First-principles data

compound & space group & case & theory & result \\
\hline
ZnSc2In & Cmcm, no. 63 & - & PET-OMAD-S (machine-learned potential) & bulk modulus B0 74 GPa \\
double perovskite Ba2NiMoO6(110) slab & - & - & r²SCAN+U+rVV10 & γ_surf 1.3 J m-2 \\
Co2MnSi & Cmcm & (001) surface & r2SCAN & electron work function 4.6 eV \\
C26H34Cl4NOPPd & P1, no. 1 & - & HSE06 & computed Eg 3.6 eV \\
Tb3NS3 & Pnma, no. 62 & 600 K & r2SCAN & lattice heat conductivity 1.4 W m-1 K-1; lattice contribution to thermal conductivity in the isotopically pure limit 1.4 W m-1 K-1; lattice contribution to the thermal conductivity with 100 nm grains 1.2 W m-1 K-1; phonon thermal diffusivity 0.73 mm²/s; ρc_v 1.89 MJ/(m³ K); heat-capacity-weighted anharmonic linewidth-to-frequency ratio in percent 3.9 \\
Ti2Ni & Fd-3m & V substituting for Ti (6-fold site), 1 in 16 & r2SCAN & substitutional energy 0.4 eV \\
marcasite RuP2 & - & - & PBE0 & formation enthalpy -0.8 eV atom⁻¹ \\
epsilon-NbN & - & - & r2SCAN & hyperbolic window width 0.00 eV; interband ε2 averaged over 800–2500 nm 72 \\